DFT results

Calculations on IrCoCuS₄ (Imma) with r²SCAN yield an E_hull of 6 meV atom⁻¹, an atomization energy per atom of 4.44 eV/atom, a total DOS at the Fermi energy of 0.64 per eV per atom, an unrenormalized Sommerfeld coefficient γ0 of 10.57 mJ/(mol K²), a ρ_calc of 6.54 g/cm^3 and a spin-orbit-corrected formation energy per atom of -0.502 eV/atom.